Cs2F6KY (#225) was studied in DFT (r2SCAN), where its avg. Bader charge (Cs) equals 0.92 e, its avg. Bader charge (K) equals 0.89 e, its avg. Bader charge (Y) equals 2.35 e and its avg. Bader charge (F) equals -0.85 e.
Within DFT (r2SCAN), CaCu6Y2 (#191) is found to have an avg. Bader charge (Ca) of 1.37 e, an avg. Bader charge (Y) of 1.69 e and an avg. Bader charge (Cu) of -0.79 e.
Within DFT (r2SCAN), CeO5PTl (#15) is found to have an avg. Bader charge (Tl) of 0.80 e, an avg. Bader charge (Ce) of 2.47 e, an avg. Bader charge (P) of 3.86 e and an avg. Bader charge (O) of -1.43 e.
Ge3PdSr2 (#69) was studied in DFT (r2SCAN), where its avg. Bader charge (Sr) equals 1.41 e, its avg. Bader charge (Pd) equals -0.89 e and its avg. Bader charge (Ge) equals -0.64 e.
Within r2SCAN+U, Cl6Fr2Pu (#164) is found to have an avg. Bader charge (Fr) of 0.90 e, an avg. Bader charge (Pu) of 2.29 e and an avg. Bader charge (Cl) of -0.68 e.
Within DFT (r2SCAN), In2Ni3Se2 (#166) is found to have an avg. Bader charge (Ni) of -0.03 e, an avg. Bader charge (In) of 0.65 e and an avg. Bader charge (Se) of -0.61 e.
CuGeMgO4 (#74) was studied in r2SCAN+U, where its avg. Bader charge (Cu) equals 1.21 e, its avg. Bader charge (Mg) equals 1.75 e, its avg. Bader charge (Ge) equals 2.51 e and its avg. Bader charge (O) equals -1.37 e.
AgAu2Zn6 (#12) was studied in DFT (r2SCAN), where its avg. Bader charge (Ag) equals -0.42 e, its avg. Bader charge (Au) equals -0.81 e and its avg. Bader charge (Zn) equals 0.34 e.